DFT results

zinc oxide (10-10) covered by ZrCu5; r2SCAN with HSE06 band edges (remark: this method failed its lab check); Schottky barrier height for electrons: -0.21 eV; Schottky barrier height for holes: 2.71 eV
germanium dioxide (100) (P4_2/mnm) covered by platinum manganese (101) (P4/mmm); r2SCAN+rVV10 with HSE06 band edges (remark: this method failed a lab check: a barrier's change between two metals on one substrate); Schottky barrier height for electrons: 1.18 eV; Schottky barrier height for holes: 2.57 eV
P-3m1 Sb2Te(0001) on Cmc21 BaZnF4(110); r2SCAN+rVV10 with HSE06 band edges (remark: this method failed a lab check: a barrier's change between two metals on one substrate); Schottky barrier height for electrons: 2.99 eV; Schottky barrier height for holes: 4.18 eV
zinc sulfide (110) (F-43m) covered by nickel monoboride (111) (Cmcm); r2SCAN+rVV10 with HSE06 band edges (remark: this method failed a lab check: a barrier's change between two metals on one substrate); Schottky barrier height for electrons: 1.45 eV; Schottky barrier height for holes: 1.96 eV
1L MoSSe (Se side down)/tantalum(111) interface; r2SCAN+rVV10 with HSE06 band edges (remark: the sheet didn't stay whole; this method failed a lab check: a barrier's change between two contacts, against spectra); Schottky barrier height for electrons: 0.853 eV; Schottky barrier height for holes: 1.09 eV
silver indium telluride (110) (I-42d) covered by LaRh2(110) (Fd-3m); r2SCAN+rVV10 with HSE06 band edges (remark: this method failed a lab check: a barrier's change between two metals on one substrate); Schottky barrier height for electrons: -0.03 eV; Schottky barrier height for holes: 0.83 eV
chromium(110)–potassium chloride (001) interface; r2SCAN+rVV10 with HSE06 band edges; Schottky barrier height for electrons: 1.53 eV
Pm-3m Pd3Sn(100) on P-4m2 InGaAs2(100) [zincblende (110)]; r2SCAN+rVV10 with HSE06 band edges (remark: this method failed a lab check: a barrier's change between two metals on one substrate); Schottky barrier height for electrons: -0.0389 eV; Schottky barrier height for holes: 0.598 eV